Simulation summary

SnTi2O6 in C222, #21
functional: SevenNet-l3i5 (machine-learned potential)
unit cell volume: 388.3 Å³
number of atoms in the cell: 18